B2 ScAg (Pm-3m) was studied in GGA-PBE, where its cell volume (2 atoms) equals 40.75 Å³.

monoclinic KCuNiO3 (C2/c) was studied in r²SCAN, where its conventional cell volume equals 328.8 Å³ and its number of formula units Z equals 4.

Within EAM (force field), rhombohedral Ni3Fe (R-3m) is found to have a cell volume (hexagonal axes) of 132.6 Å³ and a number of formula units Z of 3.

monoclinic LiMg2MnO4 (C2/m) was studied in GGA-PBE, where its volume of the conventional unit cell equals 294.7 Å³, its number of formula units Z equals 4 and its volume per atom equals 9.210 Å³.

tetragonal Bi2O3 (P-421c) was studied in r²SCAN, where its cell volume equals 348.2 Å³ and its number of atoms in the cell equals 20.

Cs2ZnGe3Te8 (P212121) was studied in SCAN, where its unit cell volume equals 2088 Å³, its number of formula units Z equals 4 and its volume per atom equals 37.28 Å³.

monoclinic Ba(OH)2·H2O (Cm) was studied in r²SCAN+rVV10, where its unit-cell volume (16 atoms) equals 162.2 Å³ and its volume per atom equals 10.14 Å³.

cubic W (Im-3m) was studied in optB88-vdW, where its unit cell volume equals 32.14 Å³ and its number of atoms in the cell equals 2.

Within r²SCAN+rVV10, orthorhombic ZnMn2SiS5 (C2221) is found to have a unit cell volume (Z = 4) of 758.9 Å³.

Within GAM, K5PtAuO2 (P4/mmm) is found to have a cell volume of 274.0 Å³, a number of atoms in the cell of 9 and a volume per atom of 30.44 Å³.

CsRb3Cu2As2 (Pm) was studied in r²SCAN+rVV10, where its cell volume V equals 248.9 Å³ and its number of formula units Z equals 1.

cubic CrMn2Ni (Fm-3m) was studied in PET-OMat-S (machine-learned potential), where its cell volume V equals 197.1 Å³, its number of atoms in the cell equals 16 and its volume per atom equals 12.32 Å³.

monoclinic Mn2CoZnF8 (P2/m) was studied in SevenNet-0 (machine-learned potential), where its unit cell volume equals 156.2 Å³ and its number of atoms in the cell equals 12.

Within r²SCAN, tetragonal LaIr2Zn2 (I4/mmm) is found to have a cell volume V of 185.2 Å³, a number of atoms in the cell of 10 and a volume per atom of 18.52 Å³.

Within r²SCAN, trigonal MgScN (P3m1) is found to have a volume of the unit cell (Z = 2) of 91.92 Å³.

Within EAM (force field), orthorhombic Cu2Al3 (Fmmm) is found to have a conventional cell volume of 299.2 Å³ and a number of atoms in the cell of 20.

Within PW91, rhombohedral Sb4Ga3P5As2 (R3m) is found to have a conventional cell volume (hexagonal axes, Z = 3) of 1198 Å³.

Within r²SCAN+rVV10, triclinic C12H23BrO3 (P-1) is found to have a unit-cell volume of 659.1 Å³ and a number of formula units Z of 2.

Within MACE-MPA-0 (machine-learned potential), Ca3HfGeO7 (I4mm) is found to have a conventional cell volume of 311.9 Å³ and a number of formula units Z of 2.

Within PET-MAD-S 1.6 (machine-learned potential), Rb6AuCuO2 (P-6m2) is found to have a volume of the unit cell (Z = 1) of 344.1 Å³.

Within r²SCAN, tetragonal Ti4RhIr3 (I4/mmm) is found to have a conventional cell volume of 237.3 Å³ and a number of formula units Z of 2.

tetragonal LaGe2TaO8 (I-4m2) was studied in r²SCAN+D3(BJ)-ATM, where its volume of the conventional unit cell equals 302.4 Å³ and its number of atoms in the cell equals 24.

Zn3MoN4 (Pm) was studied in r²SCAN, where its cell volume V equals 99.53 Å³, its number of atoms in the cell equals 8 and its volume per atom equals 12.44 Å³.

monoclinic YScO3 (P21/m) was studied in PET-OMat-S (machine-learned potential), where its unit-cell volume (10 atoms) equals 138.6 Å³.

hexagonal RbCrO2 (P63/mmc) was studied in r²SCAN+U, where its volume of the unit cell (8 atoms) equals 104.1 Å³.

Within r²SCAN+U, monoclinic NiGaW2O8 (Pc) is found to have a unit cell volume (Z = 2) of 255.1 Å³.

Within r²SCAN+rVV10, tetragonal CaCu2Si2 (I4/mmm) is found to have a conventional cell volume of 159.0 Å³ and a number of formula units Z of 2.

PbPt3O7 (R-3) was studied in r²SCAN, where its cell volume V (hexagonal axes, 66 atoms) equals 1005 Å³ and its volume per atom equals 15.23 Å³.

Within r²SCAN, cubic Ta3NbC4 (Pm-3m) is found to have a unit cell volume of 89.12 Å³ and a number of atoms in the cell of 8.

trigonal SrTlO6I (P312) was studied in MACE-MPA-0 (machine-learned potential), where its unit-cell volume (Z = 1) equals 145.6 Å³.

B1 LuS was studied in r²SCAN, where its cell volume V (8 atoms) equals 153.2 Å³.

monoclinic Pb3Sn3Se2Te4 (C2/m) was studied in GGA-PBEsol, where its cell volume (24 atoms) equals 734.4 Å³.